First-principles data

According to r2SCAN, HfNiRu₂B (P4/mmm) has a colour CIELAB (L*) of 77, a colour CIELAB (a*) of -4, a colour CIELAB (b*) of 2 and a colour CIELAB (C*) of 4.
According to HSE06, the La₃MnGa₅O₁₄ (101̄1) surface (P321) (terminated by a half layer of Ga over 2 O, from the bulk band edges) has a surface electron affinity of 2.71 eV.